Computed values

Compound & Symmetry & Method & Result \\
\hline
Cs2TlHCl6 & I4mm & r²SCAN + spin-orbit coupling & SOC-induced valence-band spin splitting 25 meV; SOC-induced conduction-band spin splitting 0.00 meV \\
Al$_2$(HPO$_3$)$_3$·4H$_2$O & P2$_1$ & r²SCAN + spin-orbit coupling & SOC-induced valence-band spin splitting 0.00 meV; SOC-induced conduction-band spin splitting 0.00 meV \\
RbTlGa2Br8 & R-3 & r²SCAN + spin-orbit coupling & SOC-induced valence-band spin splitting 0.00 meV; valence-band spin-splitting strength α$_v$ 0.00 eV Å; SOC-induced conduction-band spin splitting 0.00 meV; SOC-induced spin-splitting parameter α (conduction band) 0.00 eV Å \\
CsLuBeSe3 & Cmcm & r²SCAN + spin-orbit coupling & SOC-induced valence-band spin splitting 0.00 meV; valence-band spin-splitting strength α$_v$ 0.00 eV Å; SOC-induced conduction-band spin splitting 0.00 meV; SOC-induced spin-splitting parameter α (conduction band) 0.00 eV Å \\
CaHf(BO$_3$)$_2$ & R$\bar{3}$ & r²SCAN + spin-orbit coupling & SOC-induced valence-band spin splitting 0.00 meV; valence-band spin-splitting strength α$_v$ 0.00 eV Å; SOC-induced conduction-band spin splitting 0.00 meV; SOC-induced spin-splitting parameter α (conduction band) 0.00 eV Å \\